Calculated properties

CsN3O4 (cesium dinitramide) (space group Pca2_1, No. 29), (110) surface, top layer NO, then O, a half-occupied layer of N4O2 and Cs, from the bulk band edges / HSE06 / E_vac − E_VBM 8.3 eV
Sn3W(PO4)6 (space group R3) / r2SCAN / most intense Raman peak 1165 cm-1 / area % of the strongest Raman peak 30 / scattering efficiency of the most intense Raman band 220 ×10⁻⁹ per cm per sr / sum of the scattering efficiencies of all Raman lines 720 ×10⁻⁹ per cm per sr / mean optical dielectric constant 2.94
Tl2InPaS4 (space group P2/m, No. 10) / r2SCAN + SOC / r²SCAN bandgap including SOC 0.00 eV
Sc3TiPt2 (space group P4/mmm, No. 123) / PBEsol / average volume per atom 18 A^3/atom